Simulation summary

optB88-vdW gives Ga2InAs2Sb (I-4m2, no. 119) a unit cell volume (12 atoms) of 338.4 Å³.
PBEsol predicts that In3GaPAs3 (Pmm2, no. 25) has a conventional cell volume of 208.8 Å³ and a number of formula units Z of 1.
r2SCAN predicts that KNbTeO6 (Ima2, no. 46) has a unit-cell volume of 545.8 Å³ and a number of formula units Z of 4.
PBE gives KH (Fm-3m) a unit cell volume of 185.0 Å³ and a number of atoms in the cell of 8.
PBEsol gives MoPt2-type WPt2 a unit cell volume (Z = 2) of 89.79 Å³.
rigid-ion Morse (force field) predicts that Sn3SiGe2O12 (P2) has a unit cell volume (Z = 1) of 333.6 Å³.
r2SCAN predicts that Sr2LaO3 (P-3m1, no. 164) has a unit cell volume of 1177 Å³, a number of formula units Z of 10 and a volume per atom of 19.62 Å³.
PBEsol gives zinc aluminum selenide (C2, no. 5) a cell volume (Z = 2) of 330.1 Å³.
PBEsol predicts that Ba3HfZr2O9 (Cmmm, no. 65) has a volume of the unit cell of 437.8 Å³, a number of formula units Z of 2 and a volume per atom of 14.59 Å³.
HSE06 gives 1T-palladium diselenide (P-3m1, no. 164) a cell volume of 61.20 Å³ and a number of atoms in the cell of 3.
PET-OMAD-S (machine-learned potential) gives PtAg (P-6m2, no. 187) a cell volume (Z = 1) of 31.36 Å³ and a volume per atom of 15.68 Å³.
vdW-DF gives HfTaC2 (P2/m, no. 10) a unit cell volume (12 atoms) of 145.7 Å³.
PBEsol gives In2GaPAs2 (P-4m2) a conventional cell volume of 304.0 Å³ and a number of atoms in the cell of 12.
AM05 predicts that TiNbCu4Al2 (P4/mmm) has a cell volume of 108.0 Å³, a number of formula units Z of 1 and a volume per atom of 13.49 Å³.
r2SCAN predicts that Zr2PtPdGa2 (P-6m2, no. 187) has a unit-cell volume of 102.9 Å³ and a number of atoms in the cell of 6.
r2SCAN+rVV10 gives Y2In2AlN5 (R-3m, no. 166) a cell volume V (hexagonal axes, 30 atoms) of 373.8 Å³ and a volume per atom of 12.46 Å³.